At the r²SCAN level, La2YRh4As3 [P-4m2] shows a density of states at the Fermi energy of 0.53 per eV per atom.

At the HSE06 level, an O vacancy (VO) in Lu4Zr3O12 [P1] (Wyckoff position 1a (0.57, 0.12, 0.46)) (remark: further charges may be stable) shows a (1−/2−) CTL above the VBM of 5.32 eV and a (1−/2−) CTL below the CBM of 0.63 eV.

At the PBEsol+D3(BJ) level, ordered In0.25Ga0.5Al0.25P [P-42m] shows an average volume per atom of 20.8 Å³ per atom.

According to PBEsol, Sr3YO [Pm-3m] has a minimum optical phonon frequency ω_min at the Γ point (imaginary modes negative) of 44.18 1/cm.

At the r²SCAN level, Nb2CuAl3 [P63/mmc] shows an average volume per atom of 15.1 Å³ per atom.

According to r²SCAN, Sr2Ir4ZnSn3 [P-4m2] has an ε2^inter(0.5 eV) of 63, an ε2^inter(0.75 eV) of 43, an ε2^inter(1 eV) of 34, an ε2^inter(1.25 eV) of 26, an ε2^inter(1.5 eV) of 24 and an ε2^inter(2 eV) of 20.

According to SCAN, C-type Y2O3 has a C33 of 224 GPa, a C44 of 76.5 GPa and a C66 of 76.5 GPa. Experimentally, it has a C44 of 74.6 GPa (cubic).

According to r²SCAN, amorphous Al80La20 oxide (remark: a learned potential made the glass) has a static relative permittivity of 11.989.